r2SCAN+rVV10 predicts that amorphous Si26Ag16S58 (remark: a learned potential made the glass; this method failed its lab check; its conductivities tend to be low) has a Allen-Feldman thermal conductivity (100 K) of 0.202 W/(m K), a Allen-Feldman thermal conductivity (150 K) of 0.238 W/(m K), a Allen-Feldman thermal conductivity (200 K) of 0.259 W/(m K), a Allen-Feldman thermal conductivity (250 K) of 0.273 W/(m K), a Allen-Feldman thermal conductivity (400 K) of 0.291 W/(m K) and a Allen-Feldman thermal conductivity (500 K) of 0.297 W/(m K).
r2SCAN+U predicts that NaIn2PuBr6 [R3] has a net moment of 0.5 μB per atom.
r2SCAN meta-GGA predicts that SrLaAl3O7 [Cmm2] has a net moment of 0.0 μB per atom.
r2SCAN meta-GGA predicts that LaZn5Ga7 [Imm2] has a resistivity times mean free path along worst axis of 12.3 ×10⁻¹⁶ Ω m².
r2SCAN meta-GGA gives tricopper silicide [I4/mmm] a percent change of axes for 1 percent of volume (a) of 0.34 and a percent change of axes for 1 percent of volume (c) of 0.31.
r2SCAN meta-GGA gives As impurity on a mixed (Ge,Si) site at the interface between NiSi0.5Ge0.5(010) and Si0.5Ge0.5(001) (2D concentration of 1.62×10¹⁴ atoms per cm²) (remark: a nearly equal site gives another shift; an idealized interface; this method failed its lab check) an energy relative to the main interface site (in place of Si, in the interior of Si0.5Ge0.5) of 0.74 eV, an energy relative to the main interface site (in place of Ge, in the interior of Si0.5Ge0.5) of 0.67 eV, an energy relative to the main interface site (in place of Ge, in the seventh atomic layer of Si0.5Ge0.5) of 0.54 eV, an energy relative to the main interface site (in place of Si, in the third atomic layer of Si0.5Ge0.5) of 0.18 eV, an energy relative to the main interface site (in place of Si, in the second atomic layer of Si0.5Ge0.5) of 0.03 eV and an energy relative to the main interface site (in place of Ge, in the first atomic layer of Si0.5Ge0.5) of 0.00 eV.
r2SCAN meta-GGA gives Ti2V2Mo3 [R-3m] a quadrupole coupling size (V) of 0.110 MHz and a highest NQR line (V) of 0.024 MHz.
r2SCAN meta-GGA gives Sr2IrAgC [P4/mmm] a shear modulus of 35.8 GPa, a Young's modulus of 91.8 GPa, a Poisson ratio of 0.28, a density of 6.92 g/cm³, a hydrostatic bulk modulus of 61.5 GPa and a universal anisotropy index of 4.3.